formula; space group; method; result
AuLi; P63/mmc; r²SCAN; "volume of the conventional unit cell 73.37 Å³; number of formula units Z 2"
BaSrIn; F-43m; GGA-PBEsol; "volume of the conventional unit cell 540.2 Å³; number of atoms in the cell 12"
CsCl3; R-3m; HSE; "volume of the conventional unit cell (hexagonal axes) 604.1 Å³; number of formula units Z 3"
Cu3BSe3; Pnma; HSE06+D3; volume of the conventional unit cell (Z = 4) 494.8 Å³
Rh2Ni2AsP; P4mm; DFT-LDA; "volume of the conventional unit cell 72.50 Å³; number of formula units Z 1"
hexagonal CdTe; -; CHGNet 0.3.0 (machine-learned potential); "volume of the conventional unit cell 146.2 Å³; number of atoms in the cell 4"
SrPdGe3; I4mm; HSE; "volume of the conventional unit cell (10 atoms) 206.3 Å³; volume per atom 20.63 Å³"
2H-WTe2; P63/mmc; r2SCAN+rVV10; "volume of the conventional unit cell 154.1 Å³; number of formula units Z 2; volume per atom 25.69 Å³"
NbSbI; R3m; PBE+D3(BJ); "volume of the conventional unit cell (hexagonal axes) 237.4 Å³; number of formula units Z 3; volume per atom 26.38 Å³"
RuBi4I2; I4/m; r2SCAN+D3(BJ); "volume of the conventional unit cell (28 atoms) 961.9 Å³; volume per atom 34.35 Å³"
AlBN2; P21/m; r2SCAN+D3(BJ); volume of the conventional unit cell (8 atoms) 88.37 Å³
Cd5S3Te2; Imm2; r²SCAN; volume of the conventional unit cell (20 atoms) 579.4 Å³